Simulation summary

Formula; Symmetry; Functional; Result
WTl2RbF6; C2/m, No. 12; r²SCAN+U; magnetic moment at the W site 1.50 Bohr magnetons
Na2Sr2NpO6; C2/m; r²SCAN+U; magnetic moment at the Np site 1.06 Bohr magnetons
CrCoY2O6; P2_1/c, No. 14; r²SCAN+U; "magnetic moment at the Co site 0.10 Bohr magnetons; magnetic moment at the Cr site 2.39 Bohr magnetons"
Pd12Fe3Cr; P4/mmm, No. 123; r2SCAN meta-GGA; magnetic moment at the Cr site -3.46 Bohr magnetons
NpNiSrS3; Cmcm, No. 63; r2SCAN meta-GGA; "magnetic moment at the Ni site -0.41 Bohr magnetons; magnetic moment at the Np site 3.18 Bohr magnetons"
ScPuSe2; R-3m; r2SCAN meta-GGA; "magnetic moment at the Sc site -0.10 Bohr magnetons; magnetic moment at the Pu site 5.18 Bohr magnetons"
Sn2FeSc6; P-62m, No. 189; r2SCAN meta-GGA; magnetic moment at the Fe site -2.55 Bohr magnetons
RuCoFe6; R-3m, No. 166; r2SCAN meta-GGA; "magnetic moment at the Co site 1.99 Bohr magnetons; magnetic moment at the Ru site 0.88 Bohr magnetons"